Computed values

According to r²SCAN, PtCuIn4(100) [P4/mmm] (outermost layer a half-occupied layer of CuIn2, subsurface PtIn2) has a work function of 4.18 eV.
At the r²SCAN level, Y2Co3NiP4 [P-4m2] shows a largest spin moment within a sphere of 1.17 μB.